Crystal  Theory  Remark  Result
I-42d AgInTe2 (110) covered by Fm-3m Mg2Si (110)  r2SCAN+rVV10 with HSE06 band edges  -  valence band offset (Mg2Si relative to AgInTe2) 0.42 eV; conduction band offset (Mg2Si relative to AgInTe2) 0.16 eV
P-31m BaSb2O6 (11-20) covered by P42/mnm TiO2 (100)  r2SCAN+rVV10 with HSE06 band edges  -  valence band offset (TiO2 relative to BaSb2O6) 1.63 eV; conduction band offset (TiO2 relative to BaSb2O6) 0.144 eV
I4/mmm CsAuCl3(112) on Cmcm CaPtO3(110)  r2SCAN+rVV10 with HSE06 band edges  -  valence band offset (CsAuCl3 relative to CaPtO3) 0.238 eV; conduction band offset (CsAuCl3 relative to CaPtO3) -2.03 eV
Pnma LaInO3(110) on Pnnm FeP2(001)  r2SCAN+rVV10 with HSE06 band edges  -  valence band offset (LaInO3 relative to FeP2) -2.13 eV; conduction band offset (LaInO3 relative to FeP2) 0.604 eV
R-3 CaSnF6 (01-12) covered by C2/c GdNbO4 (110)  r2SCAN+rVV10 with HSE06 band edges  4f levels left out  valence band offset (GdNbO4 relative to CaSnF6) 3.98 eV; conduction band offset (GdNbO4 relative to CaSnF6) 1.19 eV
Cmm2 V2MoO8 (010) covered by Fd-3m Ge (110)  r2SCAN+rVV10 with HSE06 band edges  -  valence band offset (Ge relative to V2MoO8) 1.52 eV; conduction band offset (Ge relative to V2MoO8) 0.25 eV